{"formula": "Nb6I13F", "sg": "Aea2, orthorhombic", "case": "(1 2 0)-oriented surface", "xc": "r2SCAN+rVV10", "surface energy [J/m2]": 0.19}
{"formula": "BaZnOS", "sg": "Cmcm, orthorhombic", "case": "(0 0 1)-oriented surface, terminated by half a layer of BaZnS over O", "xc": "DFT-r2SCAN", "surface energy [J/m2]": 0.71}
{"formula": "Nb2Cr2C3", "sg": "C2/m, monoclinic", "case": "(1 0 0)-oriented surface, terminated by half a layer of C over Nb", "xc": "DFT-r2SCAN", "surface energy [J/m2]": 2.98}
{"formula": "Ac3Pt8Au", "sg": "R3m, rhombohedral", "case": "(10-11)-oriented surface", "xc": "DFT-r2SCAN", "surface energy [J/m2]": 1.32}
{"formula": "ScAsS3", "sg": "Pnma, orthorhombic", "case": "(0 0 1)-oriented surface, terminated by S over As", "xc": "r2SCAN+rVV10", "surface energy [J/m2]": 0.18}
{"formula": "Pt2MoP7F24", "sg": "R3m, rhombohedral", "case": "(10-10)-oriented surface", "xc": "r2SCAN+rVV10", "surface energy [J/m2]": 0.12}
{"formula": "Ba2Ag", "sg": "I4/mmm, tetragonal", "case": "(1 1 0)-oriented surface, thickness t = 11.5 Å", "xc": "DFT-HSE06", "remark": "doubtful: it includes the strain energy of another functional's geometry", "surface energy [J/m2]": 0.35}
{"formula": "MgAu", "sg": "I4_1/amd, tetragonal", "case": "(0 0 1)-oriented surface", "xc": "DFT-r2SCAN", "surface energy [J/m2]": 1.01}
{"formula": "K2Cu3Ni2F15", "sg": "R-3m, rhombohedral", "case": "(01-18)-oriented surface", "xc": "r2SCAN+U", "surface energy [J/m2]": 0.60}
{"formula": "CaCu4Cd2", "sg": "I4/mmm", "case": "(001) surface", "xc": "DFT-r2SCAN", "surface energy [J/m2]": 0.99}
{"formula": "MgCr2O4", "sg": "Fd-3m, cubic", "case": "(1 1 0)-oriented surface, terminated by half a layer of O over half a layer of Cr, half a layer of O and MgCrO2", "xc": "r2SCAN+U", "surface energy [J/m2]": 2.30}
{"formula": "antiperovskite Rb3AuO", "case": "(1 1 0)-oriented surface", "xc": "DFT-r2SCAN", "surface energy [J/m2]": 0.23}
{"formula": "Ta5W4", "sg": "I4/mmm", "case": "(109) surface", "xc": "DFT-r2SCAN", "surface energy [J/m2]": 3.00}
{"formula": "CuAl4", "sg": "R-3m", "case": "(10-11) surface, 9.7 Å film", "xc": "SevenNet-0 (machine-learned potential)", "surface energy [J/m2]": 0.65}
{"formula": "Na2CuV2O4F6·2H2O", "sg": "P2_1/c, monoclinic", "case": "(2 1 -1)-oriented surface, terminated by O2F2 over OFH", "xc": "DFT-r2SCAN", "surface energy [J/m2]": 0.32}
{"formula": "Zr2InC", "sg": "Cmcm, orthorhombic", "case": "(0 6 1)-oriented surface", "xc": "DFT-r2SCAN", "surface energy [J/m2]": 1.51}
{"formula": "ZrIrBi", "sg": "F-43m, cubic", "case": "(1 1 1)-oriented surface", "xc": "DFT-r2SCAN", "remark": "may be polar", "surface energy [J/m2]": 1.59}
{"formula": "InNbO3", "sg": "R3m", "case": "(11-20) surface", "xc": "r2SCAN+rVV10", "surface energy [J/m2]": 0.63}
{"formula": "Pd2RhSe4", "sg": "R-3m", "case": "(0001) surface", "xc": "r2SCAN+rVV10", "surface energy [J/m2]": 0.40}
{"formula": "InAlO3", "sg": "Pnma, orthorhombic", "case": "(1 0 0)-oriented surface, thickness t = 7.9 Å", "xc": "MACE-MPA-0+D3(BJ) (machine-learned potential)", "surface energy [J/m2]": 1.78}
{"formula": "CaBi3O6", "sg": "R-3, rhombohedral", "case": "(10-11)-oriented surface", "xc": "DFT-r2SCAN", "remark": "perhaps lowered by a distortion", "surface energy [J/m2]": 0.29}
{"formula": "Ti3Ni2Si4", "sg": "C2/m, monoclinic", "case": "(0 0 1)-oriented surface, thickness t = 6.8 Å", "xc": "AM05", "remark": "doubtful: it includes the strain energy of another functional's geometry", "surface energy [J/m2]": 2.24}
{"formula": "Au2Ag6Sb", "sg": "Immm, orthorhombic", "case": "(0 1 0)-oriented surface, thickness t = 8.7 Å", "xc": "PET-MAD-S 1.6 (machine-learned potential)", "surface energy [J/m2]": 0.96}
{"formula": "BaBe3O4", "sg": "P-62c, hexagonal", "case": "(10-11)-oriented surface", "xc": "DFT-r2SCAN", "surface energy [J/m2]": 1.20}